First-principles data

tetragonal AgCuCdGeSe4 (space group I-4, No. 82)
functional: r2SCAN+rVV10
mean phonon frequency: 137 cm-1
Debye temperature of the mean phonon frequency: 263 K
widest phonon gap: 43 cm-1
zero point energy: 25.5 meV/atom
isochoric specific heat at 298 K: 0.283 J/(g K)

HoTi3Sn (space group P-3)
functional: r2SCAN meta-GGA
density: 5.83 g/cm³
energy above competing phases: 315 meV/atom
states at Fermi level: 0.91 per eV per atom

Bi3Te (space group Pmmn)
functional: r2SCAN+rVV10
nearest neighbours (Bi–Bi): 3.21 Å
nearest neighbours (Bi–Te): 3.22 Å

cubic ZrMnRuRh (space group F-43m, No. 216)
functional: r2SCAN meta-GGA
unscreened plasma energy of free electrons: 3.95 eV
lowest plasmon: 10.08 eV
sunlight absorbed by an opaque piece: 42 %
daylight through a 10 nm film: 19 %
mean interband ε2 from 800 to 2500 nm: 41

orthorhombic Hf3Co6Al2In (space group Immm, No. 71)
functional: DFT (PBEsol)
volume: 13.7 Å³ per atom

monoclinic Ba5Pt2Zn5 (space group C2/m, No. 12)
functional: r2SCAN meta-GGA
elastic constant (C46): 1.3 GPa

orthorhombic La2Ir3Ge5 (space group Ibam, No. 72)
functional: r2SCAN, harmonic
top of the phonon spectrum by r2SCAN: 266 cm⁻¹
lowest phonon among the waves that double the cell (negative if imaginary) by r2SCAN: 47 cm⁻¹
ratio of the lowest phonon gap's upper edge to its lower (1 if there is no gap) by r2SCAN: 1
root-mean-square displacement of Ge along one axis at 0 K by r2SCAN: 0.0393 Å
mean frequency of Ge's vibrations by r2SCAN: 176 cm⁻¹
mean force constant of Ge by r2SCAN: 146 N/m

FeSeS (space group P213), (001) surface, 8.3 Å film
functional: TASK
surface ionization energy: 4.81 eV